When VCr$_2$CdO$_6$ (R3) (uniaxial strain ε = +3% along [11-20]) is calculated with HSEsol, the net magnetic moment is 0.70 μB per atom.